{"formula": "Sc3SbTe2", "sg": "C2/c", "xc": "SevenNet-l3i5 (machine-learned potential)", "cell volume V [Å³]": 611.6, "number of atoms in the cell": 24, "volume per atom [Å³]": 25.48}